Computed values

compound & space group & system & method & remark & result \\
\hline
HfCuSi2 & P4/nmm & +2.4% biaxial strain in the (001) plane, other dimensions held & HSE06 hybrid DFT & without LO-TO splitting & ω_max(Γ) 328 1/cm \\
Nb5Fe & P4/mmm & biaxial ε_∥ = +0.8%, (001) plane & HSE06 hybrid DFT & - & calculated band-gap energy 0.0 eV \\
BaMgCoF6 & C2/c & (112) facet, outermost layer 4 F, subsurface MgCo, from the bulk band edges & r²SCAN+U & - & conduction band minimum below the vacuum level 2.3 eV \\
Tl2SeO4 & Pnma & - & r2SCAN meta-GGA & - & hole Fröhlich parameter α_h 7.81; effective LO phonon energy ħω_LO 23 meV \\
Co5Al & P-62m & biaxial ε_∥ = +1%, (0001) plane & PET-OMat-S (machine-learned potential) & - & E(ε) − E(0) 2.562 meV atom⁻¹; avg. in-plane stress (+ = tension) 3.574 GPa \\
PrP3O9 & C2221 & - & r2SCAN meta-GGA & - & average QTAIM atomic volume of Pr 16.9 Å3; average QTAIM atomic volume of P 2.9 Å3; average QTAIM atomic volume of O 16.5 Å3 \\
FeSb2O6 & P42/mnm & - & r²SCAN+U & - & d(log moment)/d(log volume) 0.04; bulk modulus −V(∂P/∂V) 194 GPa \\
GaSe(0001) (P63/mmc) on top of wurtz-stannite Cu2CdSiS4(010) & - & - & r²SCAN+rVV10 with HSE06 band edges & - & valence band offset ΔE_v (positive if lower in Cu2CdSiS4) 0.41 eV; conduction band offset ΔE_c (positive if lower in Cu2CdSiS4) -0.15 eV \\
Sc2WO6 & P321 & electrons & HSE06 + SOC & - & Seebeck coefficient (1e+18 cm⁻³ doping, 300 K) -587 μV K⁻¹; Seebeck coefficient (1e+19 cm⁻³ doping, 300 K) -389 μV K⁻¹; Seebeck coefficient (1e+20 cm⁻³ doping, 300 K) -195 μV K⁻¹; Seebeck coefficient (1e+21 cm⁻³ doping, 300 K) -33 μV K⁻¹ \\
melt-quenched amorphous ZnO–In2O3 (75 mol% ZnO, 25 mol% In2O3) & - & - & r2SCAN meta-GGA & a learned potential made the glass & zero-frequency dielectric constant 13.290 \\
HgIn2GeAs4 & I-42m & - & HSEsol & - & average volume per atom 26 Å3/atom \\
Fe3Co & Cmme & - & r2SCAN meta-GGA & - & lightness in the CIE L*a*b* color space 78; CIELAB a* 0.00; CIELAB b* 2; metric chroma C*_ab 2 \\
KPbMgCl6 & P-31c & - & r²SCAN+rVV10 & - & calculated band-gap energy 0.3 eV \\
HoMoB4 & Pbam & absolute temperature 600 K & r2SCAN meta-GGA & - & phonon thermal conductivity along the a axis 12 W/(m K); LTC along the b-axis 11 W/(m K); lattice part of the thermal conductivity along c 15 W/(m K) \\
MgAuF5 & P-1 & - & r2SCAN meta-GGA & - & ratio of bulk modulus to shear modulus 1.71; longitudinal sound velocity v_L 3.52 km/s; shear sound velocity 2.02 km/s; Debye-averaged speed of sound 2.24 km/s; Debye temperature θ_D 280 K; lower limit of lattice thermal conductivity 0.74 W/(m K) \\
CsUNbO6 & P21/c & - & r2SCAN meta-GGA & - & main component V_zz of the EFG tensor at Nb 5.69 ×10²¹ V/m²; (V_xx − V_yy)/V_zz at the Nb site 0.41; magnitude of e²qQ/h at the Nb site 44.0 MHz; highest nuclear quadrupole resonance frequency of niobium 7.23 MHz \\
BaAg2GeSe2S2 & C2 & - & r²SCAN+rVV10 & - & average QTAIM atomic volume of Ag 21.7 Å3; average QTAIM atomic volume of Ba 26.6 Å3; average QTAIM atomic volume of Ge 13.7 Å3; average QTAIM atomic volume of Se 30.3 Å3; average QTAIM atomic volume of S 27.2 Å3 \\
RbPuSnS3 & P21/m & - & r²SCAN+rVV10 & - & average Bader charge of Rb 0.83 e; average Bader charge of Pu 1.81 e; average Bader charge of Sn 0.87 e; average Bader charge of S -1.17 e \\
CaInGe & P3m1 & - & DFT (PBEsol) & doubtful: differences from other cells or methods may come from unequal k-meshes, smearings or other settings & phonon-induced electrical resistivity parallel to the basal plane at 300 K 60.88 μΩ cm; phonon resistivity ρ_ph parallel to c at T = 300 K 50.54 μΩ cm; electron-phonon interaction constant lambda 0.816; average distance an electron travels between collisions at 300 K 4.221 nm \\
amorphous HfAl2O5 & - & I on O's site & HSE06 hybrid DFT & this method failed its lab check; a learned potential made the glass; the carrier often lies away from the defect & std. dev. of the +1/0 charge transition level (above VBM, over sites) 0.47 eV \\
Ru3Ir & P63/mmc & - & r2SCAN meta-GGA & - & shear elastic modulus 218 GPa; tensile modulus 542 GPa \\
Ba2GaZrTe5 & Cmc21 & - & r²SCAN+rVV10 & - & C11 63.0 GPa; C12 22.7 GPa; C13 31.0 GPa; C22 44.5 GPa; C23 23.3 GPa; C33 46.8 GPa \\
CuNb13O33 & C2/m & self-localized hole & r2SCAN meta-GGA & By its imaginary polar vibration the perfect crystal would distort at 0 K, and these numbers are for the undistorted form & trapping energy 0.36 eV; level energy relative to the VBM (E − E_VBM) 0.89 eV; lattice deformation energy 0.53 eV; migration barrier 0.06 eV \\
Cs3Pm2YS6 & C2/m & - & r²SCAN+rVV10 & - & conduction-band effective mass 0.50 m₀ \\
melt-quenched amorphous Ag12Ge16Te72 (at.%) & - & - & r²SCAN with HSE06's shift & a learned potential made the glass & RI at 1550 nm 4.720 \\
La2Mg3Ag2 & C2/m & - & r2SCAN meta-GGA & - & unscreened plasma frequency 3.65 eV; rms band velocity at the Fermi level 4.22 ×10⁵ m/s; figure of merit ρ_0λ 16.7 ×10⁻¹⁶ Ω m²; lowest plasma frequency ω_p 2.97 eV; Drude plasma energy (maximum over directions) 4.34 eV; resistivity × MFP along the best axis 12.3 ×10⁻¹⁶ Ω m² \\
Sr2Re6S11 & R-3c & - & r2SCAN meta-GGA & - & root-mean-square displacement of Sr along one axis at 298 K 0.133 Å; root-mean-square displacement of Re along one axis at 298 K 0.067 Å; root-mean-square displacement of S along one axis at 298 K 0.089 Å \\
TiVNi8 & Pmmm & - & r2SCAN meta-GGA & - & ρ_calc 8.489 g/cm³; ⟨d_NN⟩ 2.453 Å; lattice constant a 2.517 Å; unit-cell parameter b 3.528 Å; c lattice constant 12.52 Å; average nearest-neighbor distance at the 12-coordinate Ti site 2.549 Å \\
Hf2CoCu & Fm-3m & - & r2SCAN meta-GGA & - & real part of the dielectric function at 633 nm 1.1; imaginary part of the dielectric constant at a wavelength of 633 nm 19 \\
Mn4AlSnGe & P4mm & - & r2SCAN meta-GGA & the magnetic order is undecided & maximum local magnetic moment 3.93 Bohr magnetons; saturation magnetisation μ_0M_s 0.06 T; spin polarization ratio at the Fermi energy (absolute value) 40 %; ferromagnetic stabilization energy relative to the lowest competing magnetic order -76 meV per magnetic atom \\
TiSiC2 & Pmm2 & - & rev-vdW-DF2 & - & DOS near E_F (about ±0.2 eV) 0.401 states/eV per atom \\
Y3Zn4Sn4 & Immm & - & r2SCAN meta-GGA & - & R(450 nm) 52 %; R(550 nm) 50 %; R(633 nm) 53 %; R(650 nm) 54 % \\